Calculated properties

PBE+D3 predicts that CdIn2S4 (Fd-3m) has a unit cell volume of 1291 Å³ and a number of formula units Z of 8.
DFT (r2SCAN) predicts that PZr2 (I4/mcm, #140) has a unit cell volume of 222.1 Å³ and a number of atoms in the cell of 12.
SevenNet-l3i5 (machine-learned potential) gives Hf2Si (I4/mcm, #140) a unit cell volume of 224.8 Å³ and a number of formula units Z of 4.
DFT (r2SCAN) gives Er6Zn23Ge (Fm-3m) a unit cell volume (120 atoms) of 2004 Å³.
vdW-DF-cx gives GaIrLiTa (F-43m, #216) a unit cell volume (16 atoms) of 230.0 Å³.
PET-OMat-S (machine-learned potential) predicts that α-PbO2-type O2Sn has a unit cell volume of 148.5 Å³ and a number of formula units Z of 4.
DFT-PBEsol predicts that AlPPb (P3m1, #156) has a unit cell volume (Z = 2) of 151.7 Å³.
PBE0 gives Ba5O15Ta4 (P-3m1, #164) a unit cell volume (24 atoms) of 344.4 Å³ and a volume per atom of 14.35 Å³.
hybrid DFT (HSE06) predicts that Al3O12V2Y3 (Ia-3d, #230) has a unit cell volume (Z = 8) of 1803 Å³.
r2SCAN+rVV10 predicts that CdHg2S4Zn (R3m, #160) has a unit cell volume (hexagonal axes) of 571.4 Å³, a number of formula units Z of 3 and a volume per atom of 23.81 Å³.
DFT (r2SCAN) gives Cu2P5Si3 (C2, #5) a unit cell volume of 354.8 Å³ and a number of formula units Z of 2.
DFT (r2SCAN) gives AgAs4La2Rh3 (P-4m2, #115) a unit cell volume (Z = 1) of 192.8 Å³ and a volume per atom of 19.28 Å³.
DFT (r2SCAN) gives Ru3Ir5 (I-4m2) a unit cell volume of 222.7 Å³, a number of atoms in the cell of 16 and a volume per atom of 13.92 Å³.
DFT (r2SCAN) predicts that AsH3La2 (P-3m1, #164) has a unit cell volume of 101.6 Å³, a number of atoms in the cell of 6 and a volume per atom of 16.93 Å³.
DFT-PBEsol predicts that GaAl3BN5 (R3m) has a unit cell volume (hexagonal axes, 30 atoms) of 292.9 Å³.
DFT (r2SCAN) predicts that Al2CoHf2Ir2Mn (P-4m2, #115) has a unit cell volume (Z = 1) of 122.6 Å³.